SrAs [P-62m], at 300 K; r²SCAN+rVV10; lattice thermal conductivity along the a axis 4.4 W/(m K); κ_lat (b axis) 4.4 W/(m K); lattice thermal conductivity along the c axis 4.5 W/(m K)
lithium thallium chloride (LiTlCl4) [C2/m, #12], two-dimensional structure, 2 layers; MACE-MPA-0+D3(BJ) (machine-learned potential); energy of cleavage 0.18 J/m²
BaCa2MgSi2O8 [P-3, #147], vacant Ba site; r²SCAN with HSE06 band edges (remark: further charges may be stable); ZPL (e⁻ capture at q = -1) 5.11 eV; dFC (electron capture, initial charge state -1) 1.53 eV; mean phonon energy of the q → q − 1 electron-capture transition with q = -1 66 meV; lower-bound Huang-Rhys factor for capture of an electron by the defect with charge -1 23.0; classical nonradiative multiphonon (NMP) barrier for electron capture in charge state -1 2.09 eV; photoluminescence peak energy for radiative recombination of a conduction-band electron with the defect in charge state -1 3.58 eV
tantalum molybdenum carbide (TaMoC2) [P-6m2, #187], 1 + 1 superlattice; HSE (remark: doubtful: it includes the strain energy of another functional's geometry); ΔEf -0.21 eV/atom
hexagonal Laves phase MgCo2, (10-12) face; r²SCAN; vacuum work function 3.78 eV
melt-quenched amorphous ZrO2, Sn at the Zr position, mean over sites; HSE (remark: this method failed its lab check; a learned potential made the glass; the carrier often lies away from the defect); ε(+/0) − Ev 0.85 eV; Ec − ε(+/0) 4.36 eV
GeV2O4F2 [Pnma, #62]; r²SCAN+U; computed minimum direct band gap 1.48 eV
magnesium indium chromium oxide (MgInCrO4) [P4122, #91]; r²SCAN+U and HSE06; largest longitudinal component of the piezoelectric stress tensor in any direction 0.00 C/m²; maximum longitudinal piezoelectric coefficient d33* 0.0 pC/N; max. piezo charge constant d (shear mode) 0.3 pC/N; unsigned hydrostatic piezo coefficient dh 0.0 pC/N; maximum longitudinal piezoelectric voltage coefficient 0.0 mV m/N; maximum thickness-mode electromechanical coupling coefficient k_t² 0.0 %
Dy-Ni-Al compound Dy2Ni2Al [Immm, #71]; r²SCAN; abs(CQ) for Al 6.94 MHz; maximum aluminum nuclear quadrupole resonance (NQR) frequency 1.95 MHz
MgAl2Se4 [I-4]; r²SCAN+rVV10 and r²SCAN; elastic constant C16 1.9 GPa
potassium sodium arsenide (KNa2As) [R3m, #160], on the lattice of KNa2P; HSE; computed minimum vertical band gap 0.496 eV
Ba3ThS7 [Imm2]; r²SCAN+rVV10; computed band gap 2.09 eV